Computed values

We ran r2SCAN meta-GGA on I2KTl (space group P-3m1) and found that its unit-cell volume (Z = 1) is 177.9 Å³.